DFT results

Compound, Symmetry, System, Theory, Result
"V3Si on Si(001), with segregated P", -, -, DFT-r2SCAN, interface energy 0.86 J/m²
Pt3PdHf4Ge4, P-43m, on the lattice of Ti4PdPt3Ge4, DFT-HSE06, lowest optical phonon at the zone centre (negative if imaginary) 109.0 cm⁻¹
V2GaO4, I4_1/amd, -, r²SCAN+U, permittivity at 633 nm (ε1) 4.2; permittivity at 633 nm (ε2) 0.05
NiSbO4, Imma, -, r²SCAN+U, "sizes of spin moments (with spin-orbit coupling, Ni) 0.99 μB; net spin moment (with spin-orbit coupling) 1.00 μB per formula unit"